Simulation summary

Q: What does r2SCAN meta-GGA give for Li<sub>2</sub>MgGeO<sub>4</sub> (Pmn2<sub>1</sub>)?
A: The unit cell volume (Z = 2) is 172.2 Å³.

Task: estimate the DFT (PBEsol) result for TiAu<sub>2</sub>Cu (P4/mmm).
Answer: volume of the conventional unit cell (4 atoms) 61.28 Å³ and volume per atom 15.32 Å³

Task: estimate the DFT (PBE) result for hexagonal Ni2In (P63/mmc).
Answer: volume of the unit cell (Z = 2) 84.91 Å³

Q: What does HSE03 give for HfScIr<sub>2</sub> (Fm-3m)?
A: The unit cell volume is 272.5 Å³ and the number of atoms in the cell is 16.

Task: estimate the rVV10 result for HfN (P6<sub>3</sub>/mmc).
Answer: unit cell volume 47.85 Å³ and number of formula units Z 2

Task: estimate the PET-MAD-S 1.6 (machine-learned potential) result for ordered NaTa<sub>0.5</sub>Nb<sub>0.5</sub>O<sub>3</sub> (R-3).
Answer: conventional cell volume (hexagonal axes) 354.5 Å³, number of atoms in the cell 30 and volume per atom 11.82 Å³

Task: estimate the r2SCANh result for Ge2SiS6 (Ibam).
Answer: unit cell volume (Z = 4) 862.6 Å³

Task: estimate the PET-OMAD-S (machine-learned potential) result for BaSr<sub>4</sub>Ca (Amm2).
Answer: unit cell volume (12 atoms) 613.4 Å³ and volume per atom 51.12 Å³

Task: estimate the Stillinger-Weber (force field) result for Cd<sub>2</sub>ZnSe<sub>3</sub> (Cmc2<sub>1</sub>).
Answer: unit-cell volume (24 atoms) 622.6 Å³

Q: What does r2SCAN+rVV10 give for RbLiPbO<sub>3</sub> (P2<sub>1</sub>/m)?
A: The unit cell volume (12 atoms) is 188.2 Å³ and the volume per atom is 15.68 Å³.

Task: estimate the r2SCAN+D3(BJ) result for zinc blende CdTe (F-43m).
Answer: conventional cell volume 275.0 Å³ and number of formula units Z 4

Task: estimate the PET-MAD-S 1.6+D3(BJ) (machine-learned potential) result for Pb3Cd2S5 (C2/m).
Answer: unit cell volume (Z = 2) 474.5 Å³

Q: What does r2SCANh give for α-AgGaO<sub>2</sub> (R-3m)?
A: The unit cell volume (hexagonal axes) is 142.6 Å³ and the number of formula units Z is 3.

Q: What does r2SCAN+rVV10 give for Na<sub>2</sub>Y<sub>2</sub>B<sub>2</sub>TeO<sub>10</sub> (P2<sub>1</sub>/c)?
A: The conventional cell volume is 405.6 Å³, the number of atoms in the cell is 34 and the volume per atom is 11.93 Å³.

Task: estimate the r2SCAN meta-GGA result for HoPt<sub>4</sub> (Imma).
Answer: unit cell volume (Z = 4) 339.2 Å³ and volume per atom 16.96 Å³

Q: What does r2SCAN meta-GGA give for Mn2GaGe (I4mm)?
A: The unit cell volume is 125.5 Å³ and the number of atoms in the cell is 8.

Q: What does PBE+D3(BJ) give for TaHfTe<sub>4</sub> (P2/m)?
A: The volume of the unit cell (Z = 1) is 160.6 Å³ and the volume per atom is 26.76 Å³.

Task: estimate the r2SCAN meta-GGA result for AmIrH6 (R-3m).
Answer: unit-cell volume (hexagonal axes) 211.0 Å³ and number of atoms in the cell 24

Q: What does DFT (PBEsol) give for BeAg₂SiTe₃S (P1)?
A: The unit cell volume is 198.3 Å³ and the number of formula units Z is 1.

Q: What does DFT (PBE) give for RbRhS2 (R-3m)?
A: The unit-cell volume (hexagonal axes, 12 atoms) is 257.0 Å³.

Task: estimate the DFT (PBEsol) result for Sr2ScLaIr (P4/mmm).
Answer: volume of the conventional unit cell (5 atoms) 182.7 Å³ and volume per atom 36.54 Å³

Q: What does MEAM (force field) give for hcp Rh (P63/mmc)?
A: The cell volume is 27.46 Å³ and the number of atoms in the cell is 2.

Task: estimate the r2SCAN+rVV10 result for Y<sub>4</sub>Ta<sub>20</sub>Bi<sub>4</sub>Sb<sub>7</sub>O<sub>4</sub> (C2/m).
Answer: unit-cell volume 1519 Å³, number of atoms in the cell 78 and volume per atom 19.47 Å³

Q: What does HSE06 hybrid DFT give for La<sub>2</sub>MnCo<sub>3</sub>P<sub>4</sub> (P-4m2)?
A: The unit-cell volume is 148.4 Å³ and the number of atoms in the cell is 10.

Q: What does PET-OMat-S (machine-learned potential) give for W<sub>2</sub>CoNi<sub>2</sub>Si<sub>4</sub> (Imm2)?
A: The cell volume V is 256.4 Å³ and the number of atoms in the cell is 18.

Q: What does DFT-LDA give for ScCu<sub>2</sub>Sn<sub>3</sub> (P6/mmm)?
A: The conventional cell volume (6 atoms) is 125.0 Å³ and the volume per atom is 20.83 Å³.

Q: What does r2SCAN+rVV10 give for C<sub>10</sub>H<sub>10</sub>Cl<sub>2</sub>HgN<sub>6</sub>O<sub>2</sub> (P-1)?
A: The conventional cell volume (31 atoms) is 332.3 Å³.

Task: estimate the r2SCAN+rVV10 result for Na2SO4·8H2O (P-1).
Answer: unit cell volume 515.2 Å³ and number of atoms in the cell 62

Q: What does MACE-MPA-0 (machine-learned potential) give for CuIn<sub>2</sub>AsSe<sub>2</sub> (I-4m2)?
A: The unit cell volume (12 atoms) is 322.3 Å³.

Q: What does PET-OMat-S (machine-learned potential) give for FeAl (Imma)?
A: The unit cell volume (8 atoms) is 99.94 Å³ and the volume per atom is 12.49 Å³.

Q: What does r2SCAN meta-GGA give for Pt6Cu2Zn (P-31m)?
A: The conventional cell volume (Z = 1) is 129.1 Å³.

Task: estimate the PET-MAD-S 1.6 (machine-learned potential) result for L10 PdZn.
Answer: cell volume V (Z = 1) 27.89 Å³